Simulation summary

With PBE0, we obtain for lanthanum on the zirconium site complexed with silicon on the hafnium site in ordered Hf0.5Zr0.5O2 (space group Pc, monoclinic) (an ordered alloy) (remark: the host may rearrange around La_Zr–Si_Hf(+2); the host may rearrange around La_Zr(+1)) a binding energy Eb ((La_{Zr}-Si_{Hf})•• formed from La_{Zr}• + Si_{Hf}•, positive if bound) of 0.80 eV.

Calculations on Ba4AlSbO8 (space group Cmmm, orthorhombic) (at 300 K) with DFT (r2SCAN) yield a phonon thermal conductivity along the a axis of 5.3 W/mK, a lattice contribution to the b-axis thermal conductivity of 4.1 W/mK and a phonon thermal conductivity parallel to c of 5.2 W/mK.

With r2SCAN+U, we obtain for SrBiCdFeO6 (space group R3, rhombohedral) an E_form of -1.73 eV per atom.

Calculations on a neutral arsenic-on-aluminum antisite defect (site 4 of 7) in InAl7P6As2 (space group Cm, monoclinic) (32-atom cell, from the pure elements) with vdW-DF-C09 (remark: doubtful: it includes the strain energy of another functional's geometry) yield a defect formation enthalpy ΔHf of 2.64 eV.

With r2SCAN+rVV10 shifted to the HSE06 gap, we obtain for Rb2HgZn2Se4 (space group C2/m, monoclinic) a principal refractive index at 589 nm (48° from a) of 2.44, a refractive index at 29° from [001] at a wavelength of 589 nm of 2.65 and a b-axis refractive index at 589 nm of 2.70.

With r2SCAN+rVV10, we obtain for BaAlO(BO3) (space group P-6, hexagonal) a net spin moment of 0.00 μB/atom.

With hybrid DFT (HSE06), we obtain for a neutral vacancy on the tellurium sublattice (site 3 of 5) in ordered Mg0.8Cd0.2Te (space group R3m, rhombohedral) (30-atom cell) a calculated widest DOS gap near the Fermi level EF of 1.901 eV and a calculated energy gap between occupied and unoccupied states of 1.901 eV.

With DFT (r2SCAN), we obtain for PrCuGe2 (space group Cmcm, orthorhombic) a product of resistivity and electron mean free path along the least favourable axis of 39.3 ×10⁻¹⁶ Ω m².

With r2SCAN shifted to the HSE06 gap, we obtain for BiCuS3 (space group Pnma) a static refractive index n(0) of 3.64, an electronic part of the relative permittivity (εel) of 13.3, a real part of the complex refractive index at 589 nm of 3.40, a long-wavelength birefringence of 1.150, a Δn at 589 nm of 0.629 and a photon energy at which the direct absorption coefficient reaches 1 μm⁻¹ of 1.13 eV.

With r2SCAN+rVV10, we obtain for CsLiZrCl6 (space group P-31c, trigonal) a hull distance of 47 meV atom⁻¹, an atomisation energy per atom of 4.04 eV per atom and a calculated density of 2.60 g/cm^3.

With DFT (r2SCAN), we obtain for LaMgZnNbN4 (space group P1, triclinic) a volume per atom of 14.2 Å³ per atom.

With DFT (r2SCAN), we obtain for NaLi4ReO6 (space group C2/m, monoclinic) a splitting of the top two valence bands of 0.09 eV.